Calculated properties

crystal; functional; remark; work of separation [J/m²]
V2AlC(0001)/trigonal La2O3(0001) stack; r²SCAN+rVV10; this method failed a lab check: work of separation; 1.86